Calculations on 3R-niobium disulphide with rev-vdW-DF2 yield a barrier to sliding of 1.41 meV/Å² and a barrier to sliding, at the harder gap if there are two of 1.41 meV/Å².